Q: What does B3PW91 give for YSbV2O8 (space group P2)?
A: The computed bandgap energy is 3.88 eV.

Q: What does DFT-r2SCAN give for AlCuSrGe2 (space group I-4m2)?
A: The computed bandgap energy is 0.00 eV.

Q: What does an optimally tuned hybrid with spin-orbit coupling give for chalcopyrite zinc germanium diarsenide (space group I-42d) (on the r2SCAN structure)?
A: The computed bandgap energy is 0.90 eV.
Measurements on it find a band gap of 1.15 eV (chalcopyrite, at Γ).

Q: What does DFT-r2SCAN give for TiSr2SiO6 (space group Pnma) (no spin)?
A: The computed bandgap energy is 3.44 eV.

Task: estimate the DFT-r2SCAN result for RhLiAgNaH6 (space group F-43m).
Answer: computed bandgap energy 2.93 eV

Task: estimate the HSE06+D3(BJ) result for AgHSe (space group Aem2) (remark: doubtful: it relaxed to a cell whose proportions differ from the given one's by over 8%).
Answer: computed bandgap energy 1.82 eV

Q: What does DFT-PBEsol give for Ge3C (space group P-4m2)?
A: The computed bandgap energy is 0.00 eV.

Task: estimate the r2SCAN+U result for Na2Co2F7 (space group C2/m).
Answer: computed bandgap energy 0.64 eV

Task: estimate the DFT-r2SCAN result for Fe2Ta3Si (space group P-3m1).
Answer: computed bandgap energy 0.00 eV

Q: What does OFR2 give for SnRhTe (space group P21/c) (+3% biaxial strain in the (010) plane, other dimensions held)?
A: The computed bandgap energy is 0.20 eV.

Task: estimate the DD-r2SCANH with spin-orbit coupling result for Li3SbAs2O9 (space group P-3).
Answer: computed bandgap energy 6.74 eV

Q: What does PBEsol+DMFT give for PdPtF6 (space group R-3)?
A: The computed bandgap energy is 2.06 eV.

Q: What does DFT-HSE06 give for the (001) surface of FeNb2O6 (space group C2/m) (11.9 Å film)?
A: The computed bandgap energy is 3.07 eV.
Experiment gives bulk FeNb2O6 (columbite, Pbcn) an optical gap of 2.08 eV (Fe2+ to Nb5+ charge-transfer transition).

Task: estimate the HISS result for scheelite LuNbO4 (space group I41/a).
Answer: computed bandgap energy 6.30 eV

Task: estimate the DFT-HSE06 result for Y2LuLaO6 (space group Pm).
Answer: computed bandgap energy 5.41 eV

Q: What does DFT-r2SCAN give for K4BN2Cl (space group P21/m)?
A: The computed bandgap energy is 1.28 eV.

Task: estimate the DFT-HSE06 result for Mn8Ba8O21 (space group Pm).
Answer: computed bandgap energy 2.68 eV

Task: estimate the vdW-DF-cx result for AlV4S8 (space group F-43m).
Answer: computed bandgap energy 0.00 eV

Task: estimate the DFT-r2SCAN result for LaP7 (space group P21/c).
Answer: computed bandgap energy 1.05 eV

Q: What does r2SCAN+D3(BJ)-ATM+SOC give for AgRh7 (space group Fm-3m)?
A: The computed bandgap energy is 0.00 eV.

Q: What does r2SCAN+rVV10 give for C10H6Cu2N4 (space group C2/c)?
A: The computed bandgap energy is 1.61 eV.

Q: What does DFT-r2SCAN give for Hf2ScN3 (space group P-3m1)?
A: The computed bandgap energy is 0.00 eV.

Task: estimate the DFT-HSE06 result for AgV2O10P2 (space group P21/c).
Answer: computed bandgap energy 2.06 eV

Task: estimate the MN15-L result for InGaAl3N5 (space group R3m).
Answer: computed bandgap energy 1.40 eV